Task: estimate the HSE06 result for Pd3BBi (space group Pm-3m).
Answer: calculated band gap 0.00 eV

Q: What does HSE06 give for Sr2GaSbTe5 (space group Cmc2_1, #36)?
A: The calculated band gap is 0.87 eV.

Task: estimate the HSE06 result for K2HgSnSb2 (space group P3m1, #156).
Answer: calculated band gap 0.09 eV

Task: estimate the HISS result for CrPt4Ni3 (space group I4/mmm, #139) (-3.6% uniaxial strain along [001], other dimensions held).
Answer: calculated band gap 0.00 eV